{"compound": "cubic AuInPd", "space_group": "F4̄3m", "method": "DFT (PBEsol)", "remark": "doubtful: the cell and its end members may not have kept one structure", "ΔH_mix relative to AuIn₂ (Fm3̄m) and AuPd₂ (Fm3̄m) [meV per atom]": -224.8}